Calculated properties

optB86b-vdW gives Bi1 F3 H8 N2 Pb2 Te3 (R3m) a formation energy per atom of -0.82 eV per atom.
DFT-PBEsol gives ZnCd4S2Se3 (R3m) a formation energy per atom of -0.59 eV per atom.
optB88-vdW gives Cu2 Ge1 P1 Sc1 (I4mm) (remark: doubtful: it includes the strain energy of another functional's geometry) a formation energy per atom of -0.41 eV per atom.
DFT (r2SCAN) predicts that ordered Cd$_{0.25}$Zn$_{0.75}$O (P3m1) has a formation energy per atom of -1.49 eV per atom.
SevenNet-0 (machine-learned potential) predicts that Pb3 S1 Se1 Sn1 Te2 (Pm) (Pm order with 40% unlike pairs) has a formation energy per atom of -0.45 eV per atom.
r²SCAN+U gives GaIrV2O8 (C2/m) a formation energy per atom of -1.98 eV per atom.
DFT-PBEsol gives MgLa3Al2 (P4/mmm) a formation energy per atom of -0.26 eV per atom.
PET-OMat-S (machine-learned potential) gives Cd1 Nb2 Ti1 (P4$_{2}$/mmc) a formation energy per atom of 0.13 eV per atom.
DFT (r2SCAN) predicts that C15 CaRh$_{2}$ has a formation energy per atom of -0.45 eV per atom.
RPA@r²SCAN gives Ni3 Pd1 Sc4 (R$\bar{3}$m) a formation energy per atom of -0.58 eV per atom.
OFR2 gives ordered VS$_{1.5}$Te$_{0.5}$ (P3m1) (remark: doubtful: it includes the strain energy of another functional's geometry) a formation energy per atom of -0.85 eV per atom.
DFT (LDA) gives Ca1 N1 S3 (R$\bar{3}$) (remark: doubtful: it includes the strain energy of another functional's geometry) a formation energy per atom of -0.78 eV per atom.
hybrid DFT (HSE06) gives MoPt4 (I4/mmm) a formation energy per atom of -0.23 eV per atom.
DFT (r2SCAN) predicts that Al5 Co4 Rh1 (P4/mmm) has a formation energy per atom of -0.66 eV per atom.
AM05 predicts that Ag1 Al1 Hg2 S1 Se3 (Cm) (remark: doubtful: it includes the strain energy of another functional's geometry) has a formation energy per atom of -0.39 eV per atom.
r²SCAN+rVV10 predicts that P2 S3 Se3 Sn1 (R3) has a formation energy per atom of -0.30 eV per atom.